Sc2SbTe (space group P4/mmm) by PET-OMAD-S (machine-learned potential) -> third-law entropy at 298.15 K 142.92 J/(mol K)
NiAs-type barium oxide (BaO), P63/mmc before relaxation by GGA-PBEsol -> third-law entropy at 298.15 K 67.84 J/(mol K); vs measured: BaO (Fm-3m): standard entropy 72 J/(mol K) (298.15 K)
Ge3Sn (space group R3m) by PET-OMAD-S (machine-learned potential) -> third-law entropy at 298.15 K 145.68 J/(mol K)
Ag3In (space group P-6m2) by r2SCAN meta-GGA -> third-law entropy at 298.15 K 189.56 J/(mol K)
CaPbTe2 (space group R-3m) by r2SCAN meta-GGA -> third-law entropy at 298.15 K 191.08 J/(mol K)
PtO (space group P42/mmc) by PET-OMAD-S (machine-learned potential) -> third-law entropy at 298.15 K 44.26 J/(mol K)
MgHfN2 (space group R-3m) by GGA-PBEsol -> third-law entropy at 298.15 K 70.56 J/(mol K)
α-B (space group R-3m) by GGA-PBEsol -> third-law entropy at 298.15 K 5.286 J/(mol K); vs measured: B (phase not stated): standard entropy 5.83 J/(mol K)
ZrAl2Ga (space group I4/mmm) by PET-OMAD-S (machine-learned potential) -> third-law entropy at 298.15 K 115.56 J/(mol K)
CuNbAl2 (space group P4/mmm) by r2SCAN meta-GGA -> third-law entropy at 298.15 K 103.20 J/(mol K)
ZrOSe (space group P4/nmm) by PET-OMAD-S (machine-learned potential) -> third-law entropy at 298.15 K 72.12 J/(mol K)
Pb2SnSe3 (space group P-3m1) by GGA-PBEsol -> third-law entropy at 298.15 K 296.64 J/(mol K)